Calculated properties

compound; symmetry; theory; result
orthorhombic CdVO3Cl; Pnma; r2SCAN shifted to the HSE06 gap; "refractive index at 589 nm (along a) 2.13; refractive index at 589 nm (along b) 2.03; refractive index at 589 nm (along c) 2.03"
triclinic Cs3NbF6; P-1; r2SCAN shifted to the HSE06 gap; "refractive index at 589 nm (at 50° from b) 1.53; refractive index at 589 nm (at 29° from c) 1.54; refractive index at 589 nm (at 15° from a) 1.56"
Tl3Er2YS6; C2/m; r2SCAN+rVV10 shifted to the HSE06 gap; "refractive index at 589 nm (along a) 2.73; refractive index at 589 nm (along b) 2.73; refractive index at 589 nm (perpendicular to the ab plane) 2.84"
Pa2Am4O11; C2; r2SCAN shifted to the HSE06 gap; "refractive index at 589 nm (at 13° from c) 2.77; refractive index at 589 nm (along b) 2.77; refractive index at 589 nm (at 31° from a) 3.21"
Rb2TlTaSe4; I-42m; r2SCAN+rVV10 shifted to the HSE06 gap; "refractive index at 589 nm (across c) 2.35; refractive index at 589 nm (along c) 2.68"
monoclinic Tl2CeAg2S4; C2/m; r2SCAN+rVV10 shifted to the HSE06 gap; "refractive index at 589 nm (along b) 3.22; refractive index at 589 nm (at 7° from c) 3.23; refractive index at 589 nm (nearly perpendicular to the bc plane) 3.57"
orthorhombic K2NaInSb2; Cmce; r2SCAN+rVV10 shifted to the HSE06 gap; "refractive index at 589 nm (along a) 4.07; refractive index at 589 nm (along b) 3.58; refractive index at 589 nm (along c) 3.88"
triclinic TlPuO3(SeO3); P1; r2SCAN shifted to the HSE06 gap; "refractive index at 589 nm (at 39° from a) 1.98; refractive index at 589 nm (at 23° from c) 2.16; refractive index at 589 nm (at 44° from b) 2.52"
MgFeTi4O10; Amm2; r2SCAN+U shifted to the HSE06 gap; "refractive index at 589 nm (along a) 2.29; refractive index at 589 nm (along b) 2.31; refractive index at 589 nm (along c) 2.42"
BaLuCo4O7; Cc; r2SCAN+U shifted to the HSE06 gap; "refractive index at 589 nm (at 14° from c) 2.32; refractive index at 589 nm (along b) 2.40; refractive index at 589 nm (at 14° from a) 2.68"
C12H12CdCl2N2O2; P-1; r2SCAN+rVV10 shifted to the HSE06 gap; "refractive index at 589 nm (at 33° from a) 1.68; refractive index at 589 nm (at 26° from b) 1.90; refractive index at 589 nm (at 40° from c) 2.14"
Ba2(BO3)Cl; P-3m1; r2SCAN shifted to the HSE06 gap; "refractive index at 589 nm (across c) 1.75; refractive index at 589 nm (along c) 1.71"